{"compound": "CaNi₂As₂", "space_group": "I4/mmm", "method": "DFT-r2SCAN", "colour CIELAB (L*)": 77, "colour CIELAB (a*)": -8, "colour CIELAB (b*)": 14, "colour CIELAB (C*)": 16}
{"compound": "Mg₆NiIn₂", "space_group": "P-62m", "method": "DFT-r2SCAN", "colour CIELAB (L*)": 89, "colour CIELAB (a*)": 0.00, "colour CIELAB (b*)": -2, "colour CIELAB (C*)": 2}
{"compound": "Y₃Pd₃InAl₂", "space_group": "Amm2", "method": "DFT-r2SCAN", "colour CIELAB (L*)": 75, "colour CIELAB (a*)": 0.00, "colour CIELAB (b*)": 2, "colour CIELAB (C*)": 2}
{"compound": "Y5Se7", "space_group": "C2/m", "method": "r²SCAN+rVV10", "colour CIELAB (L*)": 52, "colour CIELAB (a*)": -1, "colour CIELAB (b*)": -9, "colour CIELAB (C*)": 9}
{"compound": "V₃W₂", "space_group": "C2/m", "method": "DFT-r2SCAN", "colour CIELAB (L*)": 80, "colour CIELAB (a*)": 0.00, "colour CIELAB (b*)": 2, "colour CIELAB (C*)": 2}
{"compound": "V₄Mo₂Al₃C₃", "space_group": "C2/c", "method": "DFT-r2SCAN", "colour CIELAB (L*)": 71, "colour CIELAB (a*)": 4, "colour CIELAB (b*)": -7, "colour CIELAB (C*)": 8}
{"compound": "ScTiFe₄", "space_group": "F-43m", "method": "DFT-r2SCAN", "colour CIELAB (L*)": 82, "colour CIELAB (a*)": 2, "colour CIELAB (b*)": 6, "colour CIELAB (C*)": 7}
{"compound": "HfPt₁₂In₃", "space_group": "P4/mmm", "method": "DFT-r2SCAN", "colour CIELAB (L*)": 84, "colour CIELAB (a*)": -6, "colour CIELAB (b*)": 4, "colour CIELAB (C*)": 7}
{"compound": "BaRu2Si2", "space_group": "Fddd", "method": "DFT-r2SCAN", "colour CIELAB (L*)": 74, "colour CIELAB (a*)": -6, "colour CIELAB (b*)": -1, "colour CIELAB (C*)": 6}
{"compound": "BaMg₆Al₂", "space_group": "P4/mmm", "method": "DFT-r2SCAN", "colour CIELAB (L*)": 87, "colour CIELAB (a*)": 2, "colour CIELAB (b*)": 0.00, "colour CIELAB (C*)": 2}
{"compound": "Y₂Au₂Sn", "space_group": "P4₂/mnm", "method": "DFT-r2SCAN", "colour CIELAB (L*)": 82, "colour CIELAB (a*)": 1, "colour CIELAB (b*)": 3, "colour CIELAB (C*)": 3}
{"compound": "Ca₂AgGe₂Si", "space_group": "Fmmm", "method": "DFT-r2SCAN", "colour CIELAB (L*)": 73, "colour CIELAB (a*)": -3, "colour CIELAB (b*)": -3, "colour CIELAB (C*)": 5}
{"compound": "Y5Ir2Ag2", "space_group": "Cmce", "method": "DFT-r2SCAN", "colour CIELAB (L*)": 78, "colour CIELAB (a*)": 3, "colour CIELAB (b*)": 4, "colour CIELAB (C*)": 5}
{"compound": "Mg₂IrPd", "space_group": "P4/mmm", "method": "DFT-r2SCAN", "colour CIELAB (L*)": 84, "colour CIELAB (a*)": 0.00, "colour CIELAB (b*)": 10, "colour CIELAB (C*)": 10}
{"compound": "CoNi₃P₂", "space_group": "Ibam", "method": "DFT-r2SCAN", "colour CIELAB (L*)": 75, "colour CIELAB (a*)": 2, "colour CIELAB (b*)": -1, "colour CIELAB (C*)": 2}
{"compound": "TiV₄Ga", "space_group": "Cmmm", "method": "DFT-r2SCAN", "colour CIELAB (L*)": 77, "colour CIELAB (a*)": 2, "colour CIELAB (b*)": -4, "colour CIELAB (C*)": 4}
{"compound": "AmPt", "space_group": "Cmcm", "method": "DFT-r2SCAN", "colour CIELAB (L*)": 74, "colour CIELAB (a*)": 0.00, "colour CIELAB (b*)": 0.00, "colour CIELAB (C*)": 0.00}
{"compound": "Ti₃Rh₂In₃", "space_group": "P-62m", "method": "DFT-r2SCAN", "colour CIELAB (L*)": 78, "colour CIELAB (a*)": 0.00, "colour CIELAB (b*)": 2, "colour CIELAB (C*)": 2}
{"compound": "MnFeNi₆", "space_group": "P4/mmm", "method": "DFT-r2SCAN", "colour CIELAB (L*)": 84, "colour CIELAB (a*)": 1, "colour CIELAB (b*)": -1, "colour CIELAB (C*)": 2}
{"compound": "VNi₂P₃", "space_group": "Pmc2₁", "method": "DFT-r2SCAN", "colour CIELAB (L*)": 75, "colour CIELAB (a*)": 0.00, "colour CIELAB (b*)": 2, "colour CIELAB (C*)": 2}
{"compound": "SmTe3", "space_group": "Cmcm", "method": "r²SCAN+rVV10", "colour CIELAB (L*)": 73, "colour CIELAB (a*)": 16, "colour CIELAB (b*)": 17, "colour CIELAB (C*)": 24}
{"compound": "Y4RhSeS2", "space_group": "P2/m", "method": "DFT-r2SCAN", "colour CIELAB (L*)": 66, "colour CIELAB (a*)": -8, "colour CIELAB (b*)": -1, "colour CIELAB (C*)": 8}
{"compound": "TaIrB", "space_group": "Pmma", "method": "DFT-r2SCAN", "colour CIELAB (L*)": 77, "colour CIELAB (a*)": 1, "colour CIELAB (b*)": 2, "colour CIELAB (C*)": 2}
{"compound": "Cu3Au8Al2", "space_group": "Cmmm", "method": "DFT-r2SCAN", "colour CIELAB (L*)": 90, "colour CIELAB (a*)": 2, "colour CIELAB (b*)": 12, "colour CIELAB (C*)": 13}
{"compound": "LaGaBi₂", "space_group": "P4/mmm", "method": "r²SCAN+rVV10", "colour CIELAB (L*)": 85, "colour CIELAB (a*)": 1, "colour CIELAB (b*)": 4, "colour CIELAB (C*)": 4}
{"compound": "Ba₂Sn₃Sb", "space_group": "Fmmm", "method": "DFT-r2SCAN", "colour CIELAB (L*)": 73, "colour CIELAB (a*)": -4, "colour CIELAB (b*)": 1, "colour CIELAB (C*)": 4}
{"compound": "NbMnPd2", "space_group": "P4/mmm", "method": "DFT-r2SCAN", "colour CIELAB (L*)": 83, "colour CIELAB (a*)": -2, "colour CIELAB (b*)": -2, "colour CIELAB (C*)": 3}
{"compound": "ScNbAl₂", "space_group": "P4/mmm", "method": "DFT-r2SCAN", "colour CIELAB (L*)": 75, "colour CIELAB (a*)": 4, "colour CIELAB (b*)": 2, "colour CIELAB (C*)": 4}
{"compound": "Ca₆CuAg₅", "space_group": "Cmmm", "method": "DFT-r2SCAN", "colour CIELAB (L*)": 85, "colour CIELAB (a*)": -3, "colour CIELAB (b*)": 17, "colour CIELAB (C*)": 17}
{"compound": "Ca₂MgIn₂", "space_group": "C2/m", "method": "DFT-r2SCAN", "colour CIELAB (L*)": 82, "colour CIELAB (a*)": -2, "colour CIELAB (b*)": 10, "colour CIELAB (C*)": 11}
{"compound": "LaMnRuC₂", "space_group": "I-4m2", "method": "DFT-r2SCAN", "colour CIELAB (L*)": 76, "colour CIELAB (a*)": 0.00, "colour CIELAB (b*)": 4, "colour CIELAB (C*)": 4}
{"compound": "Zr₈Co₂Pd", "space_group": "C2/m", "method": "DFT-r2SCAN", "colour CIELAB (L*)": 78, "colour CIELAB (a*)": 1, "colour CIELAB (b*)": 1, "colour CIELAB (C*)": 1}